compound	space group	case	theory	result	expt.
Sc3NiPt2	P-3m1	-	r2SCAN meta-GGA	imaginary part of the dielectric constant due to interband transitions at 0.5 eV 41; imaginary part of the dielectric constant due to interband transitions at 0.75 eV 19; imaginary part of the dielectric constant due to interband transitions at 1 eV 13; imaginary part of the dielectric constant due to interband transitions at 1.25 eV 7.4; imaginary part of the dielectric constant due to interband transitions at 1.5 eV 7.8; imaginary part of the dielectric constant due to interband transitions at 2 eV 6.5	-
Mg5Pd2Zn	Pbam	-	r2SCAN meta-GGA	imaginary part of the dielectric constant due to interband transitions at 0.5 eV 120; imaginary part of the dielectric constant due to interband transitions at 0.75 eV 62; imaginary part of the dielectric constant due to interband transitions at 1 eV 37; imaginary part of the dielectric constant due to interband transitions at 1.25 eV 28; imaginary part of the dielectric constant due to interband transitions at 1.5 eV 18; imaginary part of the dielectric constant due to interband transitions at 2 eV 13	-
MoZn3	P4/mmm	-	HSE06 hybrid DFT	E_f 0.11 eV per atom	-
K2HfCl2F4	C2/m	-	r2SCAN meta-GGA	V_zz(K) 1.25 ×10²¹ V/m²; asymmetry parameter η of the K EFG tensor 0.49; magnitude of the K quadrupole coupling constant 1.82 MHz; highest nuclear quadrupole resonance frequency of potassium 0.947 MHz; V_zz(Hf) 40.8 ×10²¹ V/m²; asymmetry parameter η of the Hf EFG tensor 0.36	-
2H-WTe2	P63/mmc	+1.5% uniaxial strain along [11-20]	rev-vdW-DF2	reflectivity at 589 nm 47.19 %; refractive index at a wavelength of 589 nm 4.711; optical extinction coefficient at a wavelength of 589 nm 1.752; refractive index at a wavelength of 193 nm 1.638; optical extinction coefficient at a wavelength of 193 nm 2.068	-
In2Zr3Te6	C2/m	-	HSE06 hybrid DFT	calculated bandgap energy 0.00 eV	-
La5As4N	I4	-	r²SCAN+rVV10	mean atomic volume 27.5 Å3/atom	-
CeTb2YN4	P2/m	-	r2SCAN meta-GGA	E_f -1.88 eV per atom	-
Ti2PdAl	Cmmm	-	r2SCAN meta-GGA	V_zz(Ti) 1.38 ×10²¹ V/m²; asymmetry parameter η of the Ti EFG tensor 0.02; magnitude of the Ti quadrupole coupling constant 8.25 MHz; highest nuclear quadrupole resonance frequency of titanium 1.77 MHz; V_zz(Pd) -3.78 ×10²¹ V/m²; asymmetry parameter η of the Pd EFG tensor 0.60	-
NaBa4Al2B8O18Cl3	P42nm	-	r2SCAN meta-GGA	K/μ 1.67; longitudinal wave speed c_L 5.53 km s⁻¹; transverse wave speed c_T 3.19 km s⁻¹; Debye velocity 3.55 km s⁻¹; Debye temperature 438 K; minimal lattice thermal conductivity (k_min) 1.1 W m⁻¹ K⁻¹	-
interface of CaSnO3 with KNbO3 (substrate: CaSnO3(001))	-	-	a dielectric-dependent hybrid+SOC	valence band offset ΔE_v (positive if lower in KNbO3) -0.772 eV; calculated E_g(CaSnO3) 4.99 eV; calculated E_g(KNbO3) 2.94 eV	-
LaBN2	R-3m	-2.25% biaxial strain in the (10-10) plane	r2SCAN meta-GGA	calculated lowest direct band-gap energy E_dir 3.615 eV	-
Cs2U3S8	C2/m	-	r²SCAN+rVV10	total spin moment (SOC included) 1.86 μB per formula unit	-
K2Sc2NpO6	C2/m	-	r²SCAN shifted to the HSE06 gap	RI (λ = 589 nm, ⊥ ab plane) 1.73; n (E ∥ a, λ = 589 nm) 1.89; refractive index along the b axis at 589 nm 1.89	-
GaAl3As4	P-43m	Ga vacancy	HSE06 hybrid DFT	acceptor ionization energy (-/0) 0.61 eV; trap depth E_c − E_t (-/0) 1.29 eV; trap level E_t − E_v (2-/-) 1.02 eV; trap depth E_c − E_t (2-/-) 0.88 eV; trap level E_t − E_v (3-/2-) 1.20 eV; trap depth E_c − E_t (3-/2-) 0.70 eV	-
Rb2AsO3F	Pnma	-	r2SCAN meta-GGA	energy separation between the two highest valence bands 0.00 eV	-
BeHg4Se5	I-4	-	MS1	E_f -0.33 eV per atom	-
NiPdSn	P21/m	-	r2SCAN meta-GGA	elastic constant C11 192 GPa; elastic constant C12 142 GPa; elastic constant C13 113 GPa; elastic constant C22 177 GPa; elastic constant C23 121 GPa; elastic constant C33 181 GPa	-
CrBrCl2	C2/m	-	r²SCAN+U+rVV10	volume magnetization μ_0M 0.37 T	-
KNiIO6	P312	-	r2SCAN meta-GGA	maximum Pockels coefficient r_max 0.82 pm/V; largest product of the cubed refractive index and the Pockels coefficient 9.90 pm/V; maximum electro-optic figure of merit n³r/ε (ε along the field) 1.04 pm/V	-
RhCo	Pm-3m	-	MACE-MPA-0 (machine-learned potential)	total-energy difference E − E_C2/m 113.3 meV/atom	-
C12H10Cl2N2O6	P-1	-	r²SCAN+rVV10	elastic constant C11 64.1 GPa; elastic constant C12 22.5 GPa; elastic constant C13 24.5 GPa; elastic constant C22 37.7 GPa; elastic constant C23 13.0 GPa; elastic constant C33 27.2 GPa	-
LiReO2F4	P-421m	-	r²SCAN+rVV10 and r²SCAN	frequency ω of the strongest infrared-active mode 483 cm⁻¹; maximum IR mode intensity 469 km/mol; sum of IR intensities 2417 km/mol; largest ω_LO among the polar modes 1064 cm⁻¹	-
interface of LaScO3 with LaLuO3 (substrate: LaInO3(001))	-	-	a dielectric-dependent hybrid+SOC	valence band offset ΔE_v (positive if lower in LaLuO3) -0.278 eV; calculated E_g(LaScO3) 6.049 eV; calculated E_g(LaLuO3) 6.608 eV	-
scheelite-type strontium tungstate	-	-	HSE06 hybrid DFT	calculated direct band gap 6.18 eV; volumetric mass density 6.27 g cm⁻³; decomposition energy (negative if stable) -134 meV/atom	density 6.372 g/cm³ (tetragonal, X-ray)
O3-sodium cobalt oxide	-	-	r²SCAN+U	root-mean-square displacement of Na along one axis at 0 K 0.056 Å; root-mean-square displacement of Co along one axis at 0 K 0.032 Å; root-mean-square displacement of O along one axis at 0 K 0.048 Å	-
MgBe2S3	Cc	-	r2SCAN meta-GGA	first moment of the normalized magnesium partial phonon density of states 278 cm⁻¹; first moment of the normalized beryllium partial phonon density of states 471 cm⁻¹; first moment of the normalized sulfur partial phonon density of states 274 cm⁻¹	-
La2MgCoO6	R-3	-	r²SCAN+U	elastic constant C15 15.6 GPa	-
Sr2CdSn3	Cm	-	rev-vdW-DF2	electronic DOS in a window of about ±0.2 eV centered on the Fermi energy 0.392 states/eV per atom	-
NaAlBr4	Pnma	-	r²SCAN+rVV10	minimum aluminum–bromine bond distance d_min 2.29 Å; minimum sodium–bromine bond distance d_min 2.92 Å	-
CaAgZnF6	P42nm	-	r2SCAN meta-GGA	hull distance 75 meV/atom; cohesive energy (E_coh) 3.95 eV per atom; volumetric mass density 4.35 g cm⁻³	-
Ti4FeCo3	P4/mmm	-	r2SCAN meta-GGA	average Bader volume of Ti 9.9 Å3; average Bader volume of Fe 16.7 Å3; average Bader volume of Co 16.7 Å3	-